crystal & space group & system & functional & remark & result & experiment \\
\hline
zircon-type lanthanum(III) phosphate & - & - & DFT-r2SCAN & - & magnetic moment 0.00 Bohr magnetons per atom & - \\
B1 magnesium monoxide & - & - & HSE06@PBE & - & calculated E_gap 6.52 eV & band gap = 7.7 eV (approximate) \\
pseudocubic cadmium indium selenide & - & - & DFT-r2SCAN & - & optical dielectric constant calculated with r2SCAN 6.69 & - \\
Tl₂SnO₃ & #12 & - & vdW-DF-cx & - & formation energy from the elements -1.04 eV per atom & - \\
α-NaAlO2 & R-3m & - & DFT-r2SCAN & - & K0 150 GPa & - \\
Hf₂Zn & #139 & - & DFT-PBEsol & - & ξ_clean 666 nm; λ⟨ω²⟩ 89 meV²; clean-limit London penetration depth 55 nm; Allen–Dynes logarithmic average frequency 11.5 meV & - \\
HfBr₂Cl & #38 & - & HSEsol & - & calculated direct band gap 1.01 eV; ρ 4.85 g/cm3; signed distance to the hull of all other phases (positive above) 12 meV per atom & - \\
TlZn3PS3 & R3m & - & DFT-HSE06 & - & calculated E_gap 1.69 eV & - \\
2H-niobium(IV) sulfide & - & - & DFT-r2SCAN & the magnetic order is undecided & magnetic moment 0.28 Bohr magnetons per atom & - \\
triiodoborane (BI₃) & #194 & - & r²SCAN+rVV10 & - & ρ 3.19 g/cm3; signed distance to the hull of all other phases (positive above) 91 meV per atom; crystal binding energy relative to isolated atoms 2.64 eV per atom & BI3 (P63/m): density = 3.96 g/cm³ (298 K), cohesive energy = 2.38 eV per atom (heats of formation) \\
BaSn3 & I4/mmm & - & DFT-r2SCAN & - & formation energy from the elements -0.48 eV per atom & BaSn3 (P63/mmc): formation enthalpy = -194.6 kJ/mol \\
lithium metaphosphate (LiPO₃) & #40 & - & DFT-HSE06 & - & calculated direct band gap 7.67 eV & - \\
RhNbO4 & P-421m & - & DD-r²SCANH with spin-orbit coupling & - & calculated E_gap 2.44 eV & - \\
K2TlCl3 & Cmcm & - & DFT-HSE06 & - & calculated direct band gap 3.45 eV & - \\
ordered LiFeP₀.₅As₀.₅ & #99 & point defect Cr_{Fe}, sublattice concentration 1/8 & DFT-PBEsol & - & near-Fermi-level density of states (DOS, window half-width ≈ 0.4 eV) 0.583 states/eV per atom; spin polarization near the Fermi level -20.70 %; net μ_spin per cell 3.246 μB; maximum local spin moment 1.191 μB & - \\
Eu₃In₂C₂ & #139 & - & DFT-r2SCAN & - & ρ 6.65 g/cm3; crystal binding energy relative to isolated atoms 4.08 eV per atom; D(EF) 0.66 per eV per atom & - \\